GaAlAsP (No. 160) | the study of doping limits (r2SCAN, against HSE06's band edges) | Fermi-level limit for hole doping, measured upward from the top of the valence band -0.55 eV | CBM energy minus n-type Fermi-level pinning energy -0.23 eV | doping limit (lesser of n-type and p-type) -0.55 eV
B₃AsP₂ (No. 9) | the study of doping limits (r2SCAN, against HSE06's band edges) | Fermi-level limit for hole doping, measured upward from the top of the valence band -0.87 eV